r2SCAN+rVV10 predicts that Sr5Zn2Bi5 intermetallic (#12) has a zinc electric field gradient (Vzz) of 5.02 ×10²¹ V/m², a Zn quadrupolar asymmetry parameter ηQ of 0.40, a magnitude of the Zn quadrupole coupling constant of 14.8 MHz and a highest Zn NQR frequency of 4.32 MHz.